{"compound": "YbCoGa5", "space_group": "P4/mmm", "method": "r²SCAN", "shear modulus [GPa]": 64.0, "elastic modulus [GPa]": 156, "lateral contraction ratio ν": 0.22, "density [g/cm³]": 8.33, "bulk modulus under hydrostatic loading [GPa]": 92.5, "universal elastic anisotropy (AU)": 0.08}
{"compound": "Ba2Ca2Bi2O", "space_group": "I4/mmm", "method": "r²SCAN+rVV10", "shear modulus [GPa]": 27.7, "elastic modulus [GPa]": 68.1, "lateral contraction ratio ν": 0.23, "density [g/cm³]": 6.04, "bulk modulus under hydrostatic loading [GPa]": 42.0, "universal elastic anisotropy (AU)": 0.77}
{"compound": "MnZr4S8", "space_group": "F-43m", "method": "r²SCAN", "shear modulus [GPa]": 22.8, "elastic modulus [GPa]": 60.8, "lateral contraction ratio ν": 0.33, "density [g/cm³]": 3.83, "bulk modulus under hydrostatic loading [GPa]": 59.9, "universal elastic anisotropy (AU)": 0.18}
{"compound": "Zr2TiIr3", "space_group": "Immm", "method": "r²SCAN", "shear modulus [GPa]": 84.3, "elastic modulus [GPa]": 223, "lateral contraction ratio ν": 0.32, "density [g/cm³]": 13, "bulk modulus under hydrostatic loading [GPa]": 209, "universal elastic anisotropy (AU)": 0.41}
{"compound": "Sr2SiSe2S2", "space_group": "P21/m", "method": "r²SCAN+rVV10", "shear modulus [GPa]": 21.5, "elastic modulus [GPa]": 54.9, "lateral contraction ratio ν": 0.27, "density [g/cm³]": 3.95, "bulk modulus under hydrostatic loading [GPa]": 40.3, "universal elastic anisotropy (AU)": 0.87}
{"compound": "Na4PtO5", "space_group": "I4/m", "method": "r²SCAN", "shear modulus [GPa]": 41, "elastic modulus [GPa]": 98}
{"compound": "NaNb3O8", "space_group": "Pmmn", "method": "r²SCAN", "shear modulus [GPa]": 25.1, "elastic modulus [GPa]": 67.1, "lateral contraction ratio ν": 0.33, "density [g/cm³]": 4.18, "bulk modulus under hydrostatic loading [GPa]": 58.8, "universal elastic anisotropy (AU)": 4.9}
{"compound": "Sc6Fe16Ga7Si", "space_group": "Fm-3m", "method": "r²SCAN", "shear modulus [GPa]": 44, "elastic modulus [GPa]": 116}
{"compound": "Hg2ReO5", "space_group": "P-1", "method": "r²SCAN+rVV10", "shear modulus [GPa]": 10.8, "elastic modulus [GPa]": 29.4, "lateral contraction ratio ν": 0.36, "density [g/cm³]": 7.99, "bulk modulus under hydrostatic loading [GPa]": 31.5, "universal elastic anisotropy (AU)": 1.6}
{"compound": "Cs2Sc2PaSe6", "space_group": "C2/m", "method": "r²SCAN+rVV10", "shear modulus [GPa]": 19.0, "elastic modulus [GPa]": 48.2, "lateral contraction ratio ν": 0.27, "density [g/cm³]": 4.95, "bulk modulus under hydrostatic loading [GPa]": 34.3, "universal elastic anisotropy (AU)": 0.91}
{"compound": "YFe3Si2", "space_group": "P63/mmc", "method": "r²SCAN", "shear modulus [GPa]": 78.2, "elastic modulus [GPa]": 194, "lateral contraction ratio ν": 0.24, "density [g/cm³]": 5.78, "bulk modulus under hydrostatic loading [GPa]": 121, "universal elastic anisotropy (AU)": 0.17}
{"compound": "BeSeO4", "space_group": "I-4", "method": "r²SCAN+rVV10", "shear modulus [GPa]": 30, "elastic modulus [GPa]": 70}
{"compound": "V5Mo4Pd", "space_group": "P4/mmm", "method": "r²SCAN", "shear modulus [GPa]": 67.4, "elastic modulus [GPa]": 183, "lateral contraction ratio ν": 0.36, "density [g/cm³]": 8.61, "bulk modulus under hydrostatic loading [GPa]": 219, "universal elastic anisotropy (AU)": 0.72}
{"compound": "Li2ReCl6", "space_group": "R-3", "method": "r²SCAN+rVV10", "shear modulus [GPa]": 11.6, "elastic modulus [GPa]": 28.8, "lateral contraction ratio ν": 0.25, "density [g/cm³]": 3.59, "bulk modulus under hydrostatic loading [GPa]": 17.3, "universal elastic anisotropy (AU)": 2.0}
{"compound": "Rb3InSi5O12(OH)2", "space_group": "Cc", "method": "r²SCAN", "shear modulus [GPa]": 28.6, "elastic modulus [GPa]": 71.5, "lateral contraction ratio ν": 0.25, "density [g/cm³]": 3.43, "bulk modulus under hydrostatic loading [GPa]": 44.7, "universal elastic anisotropy (AU)": 1.3}
{"compound": "Sr2Al7", "space_group": "P-3m1", "method": "r²SCAN", "shear modulus [GPa]": 38.0, "elastic modulus [GPa]": 93.2, "lateral contraction ratio ν": 0.23, "density [g/cm³]": 3.07, "bulk modulus under hydrostatic loading [GPa]": 56.3, "universal elastic anisotropy (AU)": 0.05}
{"compound": "MnFeCl4", "space_group": "C2/m", "method": "r²SCAN+U+rVV10", "shear modulus [GPa]": 7.5, "elastic modulus [GPa]": 20.4, "lateral contraction ratio ν": 0.36, "density [g/cm³]": 3.15, "bulk modulus under hydrostatic loading [GPa]": 21.6, "universal elastic anisotropy (AU)": 15}
{"compound": "CaZnPF", "space_group": "P4/nmm", "method": "r²SCAN", "shear modulus [GPa]": 38.3, "elastic modulus [GPa]": 97.4, "lateral contraction ratio ν": 0.27, "density [g/cm³]": 3.94, "bulk modulus under hydrostatic loading [GPa]": 70.6, "universal elastic anisotropy (AU)": 0.60}
{"compound": "HfTe4Cl6", "space_group": "P-1", "method": "r²SCAN+rVV10", "shear modulus [GPa]": 6.8, "elastic modulus [GPa]": 18.1, "lateral contraction ratio ν": 0.33, "density [g/cm³]": 4.46, "bulk modulus under hydrostatic loading [GPa]": 16.5, "universal elastic anisotropy (AU)": 4.6}
{"compound": "SrYRh4", "space_group": "F-43m", "method": "r²SCAN", "shear modulus [GPa]": 52, "elastic modulus [GPa]": 140}
{"compound": "LiMn2Fe3O8", "space_group": "P43212", "method": "r²SCAN+U", "shear modulus [GPa]": 69, "elastic modulus [GPa]": 181}
{"compound": "Ba2LaTe3", "space_group": "P-3m1", "method": "r²SCAN+rVV10", "shear modulus [GPa]": 22.2, "elastic modulus [GPa]": 56.3, "lateral contraction ratio ν": 0.27, "density [g/cm³]": 5.61, "bulk modulus under hydrostatic loading [GPa]": 40.6, "universal elastic anisotropy (AU)": 2.4}
{"compound": "Sc5Sn2As", "space_group": "I4/mcm", "method": "r²SCAN", "shear modulus [GPa]": 33.7, "elastic modulus [GPa]": 87.7, "lateral contraction ratio ν": 0.30, "density [g/cm³]": 4.99, "bulk modulus under hydrostatic loading [GPa]": 71.9}
{"compound": "LiTmSn", "space_group": "P63mc", "method": "r²SCAN", "shear modulus [GPa]": 47.9, "elastic modulus [GPa]": 113, "lateral contraction ratio ν": 0.18, "density [g/cm³]": 7.33, "bulk modulus under hydrostatic loading [GPa]": 59.3, "universal elastic anisotropy (AU)": 0.09}
{"compound": "In2SbP", "space_group": "P-4m2", "method": "r²SCAN+rVV10", "shear modulus [GPa]": 26.6, "elastic modulus [GPa]": 68.8, "lateral contraction ratio ν": 0.29, "density [g/cm³]": 5.32, "bulk modulus under hydrostatic loading [GPa]": 55.9, "universal elastic anisotropy (AU)": 0.54}
{"compound": "ScZn2", "space_group": "Imma", "method": "r²SCAN", "shear modulus [GPa]": 54.7, "elastic modulus [GPa]": 136, "lateral contraction ratio ν": 0.24, "density [g/cm³]": 5.68, "bulk modulus under hydrostatic loading [GPa]": 86.0, "universal elastic anisotropy (AU)": 0.34}
{"compound": "C18H38N4O7", "space_group": "C2", "method": "r²SCAN+rVV10", "shear modulus [GPa]": 5.2, "elastic modulus [GPa]": 13.9, "lateral contraction ratio ν": 0.33, "density [g/cm³]": 1.29, "bulk modulus under hydrostatic loading [GPa]": 12.6, "universal elastic anisotropy (AU)": 3.4}
{"compound": "KMgP3O9", "space_group": "P-6c2", "method": "r²SCAN", "shear modulus [GPa]": 40, "elastic modulus [GPa]": 99}
{"compound": "ScPd2Zn", "space_group": "Fm-3m", "method": "r²SCAN", "shear modulus [GPa]": 19.4, "elastic modulus [GPa]": 55.6, "lateral contraction ratio ν": 0.43, "density [g/cm³]": 8.52, "bulk modulus under hydrostatic loading [GPa]": 136, "universal elastic anisotropy (AU)": 25}
{"compound": "Mg3InN", "space_group": "Pm-3m", "method": "r²SCAN", "shear modulus [GPa]": 51, "elastic modulus [GPa]": 125}
{"compound": "Y4Sb2PS", "space_group": "P2/m", "method": "r²SCAN+rVV10", "shear modulus [GPa]": 51.3, "elastic modulus [GPa]": 126, "lateral contraction ratio ν": 0.23, "density [g/cm³]": 5.39, "bulk modulus under hydrostatic loading [GPa]": 78.6, "universal elastic anisotropy (AU)": 0.75}
{"compound": "Ni2InP", "space_group": "Pmmn", "method": "r²SCAN", "shear modulus [GPa]": 46.6, "elastic modulus [GPa]": 125, "lateral contraction ratio ν": 0.34, "density [g/cm³]": 7.59, "bulk modulus under hydrostatic loading [GPa]": 130, "universal elastic anisotropy (AU)": 1.7}